Formula & Symmetry & Theory & Conventional cell volume (16 atoms) [Å³] & Volume per atom [Å³] \\
\hline
K2AlGaS4 & C2, #5 & DFT (LDA) & 443.8 & 27.74 \\